1. YAu3O3 (R-3c, rhombohedral): r²SCAN volume of the conventional unit cell (hexagonal axes, Z = 6) 692.6 Å³
2. Ga4AlBAs6 (P3m1): PET-OMat-S (machine-learned potential) volume of the conventional unit cell (12 atoms) 265.1 Å³, volume per atom 22.09 Å³